Within DFT-r2SCAN, rhombohedral Zn₂MgSr in R3m is found to have a cell volume V (hexagonal axes, Z = 3) of 304.7 Å³ and a volume per atom of 25.39 Å³.
cubic TaAg₃Te₄ in P-43m was studied in r²SCAN+rVV10, where its unit-cell volume (8 atoms) equals 256.6 Å³.
Within DFT-r2SCAN, hexagonal SnNbTa₂C₂ in P6₃/mmc is found to have a unit cell volume of 169.6 Å³, a number of formula units Z of 2 and a volume per atom of 14.13 Å³.
Within PBEsol+D3(BJ), tetragonal Ga₂TeSe₄ in I4/m is found to have a unit-cell volume of 334.0 Å³ and a number of atoms in the cell of 14.
NbO2F in P42/m was studied in DFT-r2SCAN, where its conventional cell volume (16 atoms) equals 273.1 Å³.
Within r²SCAN+rVV10, orthorhombic PaAuRbTe₃ in Cmcm is found to have a volume of the conventional unit cell of 810.0 Å³, a number of formula units Z of 4 and a volume per atom of 33.75 Å³.
Within BLYP, orthorhombic TaGe in Cmmm is found to have a unit cell volume (Z = 2) of 82.92 Å³.
Within DFT-PBEsol, tetragonal CoSe in I4/m is found to have a unit cell volume (Z = 8) of 246.8 Å³.
tetragonal CaLaSi₄ in I-4m2 was studied in DFT-PBEsol, where its cell volume V (12 atoms) equals 248.9 Å³ and its volume per atom equals 20.74 Å³.
Within DFT-r2SCAN, orthorhombic K₂CsBO₃ in Pmmn is found to have a cell volume (Z = 2) of 255.9 Å³.
Within DFT-HSE06, tetragonal Tl₂La₄O in I4/mmm is found to have a conventional cell volume (Z = 2) of 421.0 Å³.
orthorhombic SiGe₃O₈ in Immm was studied in DFT-PBE, where its cell volume equals 221.2 Å³ and its number of formula units Z equals 2.
orthorhombic ordered Sn₀.₀₆₂₅Ge₀.₀₆₂₅Si₀.₈₇₅ in Amm2 was studied in GFN1-xTB (tight binding), where its cell volume equals 723.8 Å³ and its number of atoms in the cell equals 32.
CaLa2ZrSe6 in P21/c was studied in DFT-r2SCAN, where its unit cell volume (Z = 2) equals 551.0 Å³ and its volume per atom equals 27.55 Å³.
Within DFT-PBEsol, tetragonal Al₈Au in I4/mmm is found to have a unit cell volume of 290.0 Å³ and a number of atoms in the cell of 18.
Within r²SCAN+U, triclinic Ti₃O₈S in P1 is found to have a conventional cell volume (Z = 1) of 154.8 Å³.